First-principles data

HfZr<sub>2</sub>TaSi<sub>4</sub> (space group No. 25) by PBEsol -> unit-cell volume 135.9 Å³, number of formula units Z 1
NiCu<sub>2</sub> (space group No. 225) by LDA -> unit-cell volume (12 atoms) 150.3 Å³
Ru2Co3 (space group C2/m) by HSE06 (remark: doubtful) -> unit-cell volume 128.1 Å³, number of atoms in the cell 10, volume per atom 12.81 Å³
NaAc2TaO6 (space group P21/c) by r²SCAN -> unit-cell volume (20 atoms) 291.2 Å³